DFT results

lithium zinc tin sulfide (Li2ZnSnS4) (space group C2/m, monoclinic) by r2SCAN+rVV10 → unit-cell volume 696.6 Å³, number of atoms in the cell 32
Zn6P3As (space group R-3m, rhombohedral) by PET-MAD-S 1.6 (machine-learned potential) → volume of the conventional unit cell (hexagonal axes) 553.8 Å³, number of formula units Z 3, volume per atom 18.46 Å³